Calculated properties

Q: What does HSE06 + spin-orbit coupling give for electrons in Ag3PO4 (Pmn21)?
A: The Seebeck coefficient at 600 K and a carrier concentration of 1e+18 cm⁻³ is -477 μV K⁻¹, the Seebeck coefficient at 600 K and a carrier concentration of 1e+19 cm⁻³ is -282 μV K⁻¹ and the Seebeck coefficient at 600 K and a carrier concentration of 1e+20 cm⁻³ is -112 μV K⁻¹.

Task: estimate the r²SCAN+rVV10 with HSE06 band edges result for CsCl-type NdHg(110) on an orthorhombic BaCu$_2$Se$_2$(001) substrate (remark: this method failed a lab check: a barrier's change between two metals on one substrate; 4f levels left out).
Answer: n-SBH 0.81 eV and p-SBH 0.88 eV